| Compound | Space group | Method | d_NN(Hg–O) [Å] | d_NN(Y–O) [Å] | d_NN(Rb–O) [Å] |
|---|---|---|---|---|---|
| RbYHgO3 | P21/m | DFT (r2SCAN) | 1.95 | 2.26 | 2.74 |